Calculated properties

According to r2SCAN, BCo6P in C2 has a unit cell volume of 317.1 Å³, a number of formula units Z of 4 and a volume per atom of 9.910 Å³.
According to PBEsol, In4AlAs2Sb3 in Cm has a unit cell volume of 617.0 Å³ and a number of formula units Z of 2.
At the HSE06 level, alpha-NiS shows a unit cell volume of 52.04 Å³, a number of formula units Z of 2 and a volume per atom of 13.01 Å³.
At the HSE06 level, TiNi4Ga in C2/m shows a unit cell volume (12 atoms) of 140.6 Å³ and a volume per atom of 11.71 Å³.
According to HSE06, HfW2 in P63/mmc has a unit cell volume (Z = 4) of 218.4 Å³.
At the r2SCAN level, CdHgSTe in P3m1 shows a unit cell volume of 243.3 Å³ and a number of atoms in the cell of 8.
According to HSE06, YLu3Co4C4 in I-42m (remark: doubtful) has a unit cell volume of 361.8 Å³ and a number of atoms in the cell of 24.
According to PBEsol, AlGaZr in P4/nmm has a unit cell volume (Z = 2) of 105.3 Å³.
At the PBE level, Ge3Hf5 in P63/mcm shows a unit cell volume (16 atoms) of 308.7 Å³ and a volume per atom of 19.29 Å³.
At the r2SCAN+D4 level, WBTe3 in P-3m1 shows a unit cell volume of 239.6 Å³, a number of atoms in the cell of 10 and a volume per atom of 23.96 Å³.
According to PBE+D3(BJ), CdI2-type HfSe2 has a unit cell volume of 72.61 Å³ and a number of atoms in the cell of 3.
According to r2SCAN+U+rVV10, FeSnSe2O6 in P-1 has a unit cell volume of 1126 Å³, a number of atoms in the cell of 80 and a volume per atom of 14.08 Å³.
At the PBEsol level, Co3Fe in Pm-3m shows a unit cell volume of 42.42 Å³ and a number of formula units Z of 1.
According to EAM (force field), Ag in I4/mmm has a unit cell volume of 35.16 Å³ and a number of atoms in the cell of 2.
According to HSE06, AgBi5S8 in F-43m has a unit cell volume (56 atoms) of 1566 Å³ and a volume per atom of 27.96 Å³.
According to PBEsol, Zr2Ni2Si in Immm has a unit cell volume (Z = 2) of 151.5 Å³ and a volume per atom of 15.15 Å³.
At the HSE06 level, NiRu3W2 in Cm shows a unit cell volume of 165.5 Å³ and a number of formula units Z of 2.
According to PBEsol, Al2CoNi2Ti in Amm2 has a unit cell volume (Z = 2) of 146.7 Å³.
According to r2SCAN, Sr2NiUO6 in P21/c has a unit cell volume of 270.6 Å³ and a number of formula units Z of 2.
At the PET-OMat-S (machine-learned potential) level, Ge2N4Sn in Pm shows a unit cell volume (Z = 2) of 196.4 Å³ and a volume per atom of 14.03 Å³.
According to HSE06, CoTa in Cmcm has a unit cell volume (Z = 4) of 111.7 Å³.
According to r2SCAN, Cu4F12Li3 in Im-3 has a unit cell volume of 407.0 Å³, a number of formula units Z of 2 and a volume per atom of 10.71 Å³.
According to SG4, CdYAl4 in Immm has a unit cell volume of 233.2 Å³ and a number of formula units Z of 2.
At the rVV10 level, Ge2S5SbSc in P3m1 shows a unit cell volume (Z = 1) of 199.8 Å³.
At the r2SCAN level, Mn4S8Y in R-3m shows a unit cell volume (hexagonal axes, 39 atoms) of 817.8 Å³ and a volume per atom of 20.97 Å³.
At the r2SCAN+rVV10 level, CuInO5Y2 in P3m1 shows a unit cell volume of 122.3 Å³ and a number of formula units Z of 1.
At the PBEsol level, Ruddlesden-Popper O4SnSr2 in I4/mmm shows a unit cell volume (Z = 2) of 207.3 Å³.
According to PBEsol, CuLa2Pd2 in C2/m has a unit cell volume (Z = 4) of 441.0 Å³ and a volume per atom of 22.05 Å³.
According to PBE, rock-salt RbCl in Fm-3m has a unit cell volume of 300.6 Å³, a number of formula units Z of 4 and a volume per atom of 37.58 Å³.
At the LDA level, AsBi2In8P3 in Pm shows a unit cell volume of 335.3 Å³ and a number of formula units Z of 1.
At the HSE06 level, CaYCuSi in F-43m shows a unit cell volume (16 atoms) of 348.4 Å³.
At the r2SCAN+U level, rhodochrosite (CMnO3) shows a unit cell volume (hexagonal axes, 30 atoms) of 310.2 Å³.